Computed values

- thortveitite-type Mg2P2O7: DFT-r2SCAN elastic constant C11 240 GPa, elastic constant C12 51.6 GPa, elastic constant C13 83.5 GPa, elastic constant C22 221 GPa, elastic constant C23 112 GPa, elastic constant C33 231 GPa
- LaMgFeAl2 [P4/mmm, No. 123]: DFT-r2SCAN real part ε1 of the complex permittivity for 633 nm light 7.7, imaginary part of the relative permittivity at 633 nm 16
- Ca2OsH6 [Fm-3m, No. 225], calculated at 300 K: DFT-r2SCAN median free path of the heat carriers 36 nm, median group velocity of heat-carrying phonons 2.6 km s⁻¹, median phonon lifetime (heat-carrying modes) 14 ps
- KTlO2 [R-3m, No. 166], holes in the valence band: r2SCAN+SOC (remark: The undoped crystal's own electrons and holes change the coefficient by 10 μV/K or more up to 10¹⁸ per cm³ at 900 K, and the second set's often at heavier doping and lower temperature too. Those values hang on the gap, and on giving electrons and holes the same relaxation time. r2SCAN usually makes a gap too narrow. HSE06 gives these bands a gap of 2.04 eV) Seebeck coefficient α for a doping density of 1e+18/cm³ at 300 K 720 uV/K, Seebeck coefficient α for a doping density of 1e+19/cm³ at 300 K 523 uV/K, Seebeck coefficient α for a doping density of 1e+20/cm³ at 300 K 339 uV/K, Seebeck coefficient α for a doping density of 1e+21/cm³ at 300 K 187 uV/K
- Cd3I2 [Fddd, No. 70]: DFT-HSE06 theoretical minimum direct band gap 1.63 eV
- Li3Cd2PtO6 [C2/m, No. 12]: DFT-r2SCAN Pt magnetic moment 0.31 μ_B
- 2H-AgAlO2(10-10) with a cubic ScSb(100) overlayer: r2SCAN+rVV10 shortest nearest-neighbor distance across the interface 2.06 Å, interface dipole potential 0.362 eV
- vacancy-ordered double perovskite Cs2ZrCl6(111) with a tetragonal TiAl(101) overlayer: r2SCAN+rVV10 shortest nearest-neighbor distance across the interface 2.64 Å, interface dipole potential 1.23 eV
- RbAlPH [P63mc, No. 186]: DFT-PBEsol theoretical VBM–CBM gap 2.09 eV
- Rb2V2WTeO12 [C2, No. 5]: r2SCAN+U theoretical minimum direct band gap 2.75 eV
- Fr3CsPt2H4 [Amm2, No. 38], biaxially strained by +3% in the (100) plane: HISS lowest zone-centre optic mode frequency (negative when imaginary) 15.54 cm-1
- ZrPd2Au [I4/mmm, No. 139], external pressure of 5 GPa: PET-OMat-S (machine-learned potential) lowest zone-centre optic mode frequency (negative when imaginary) 121.4 cm-1
- LaBiO2Se [I4mm]: DFT (LDA) effective mass of electrons 0.24 m_0
- monoclinic AlNbO4 [C2/m], neutral O vacancy, site 4i at 0.36 0 0.3, O-rich: DFT-r2SCAN energy of formation 6.01 eV
- Ta2Ru5ZnB2 [P4/mbm, No. 127]: DFT-r2SCAN abs(CQ) for Zn 1.12 MHz, highest NQR transition frequency for Zn 0.336 MHz, EFG Vzz (B) 0.29 ×10²¹ V/m², electric field gradient asymmetry η at the boron nucleus 0.39, abs(CQ) for B 0.288 MHz, highest NQR transition frequency for B 0.148 MHz
- Lu3Si5/Si(110), with Sb segregated at the interface: DFT-r2SCAN interface energy E_int 0.67 J/m2